Computed values

r2SCAN gives NbMo3 in Immm an enthalpy of formation of -0.09 eV/atom.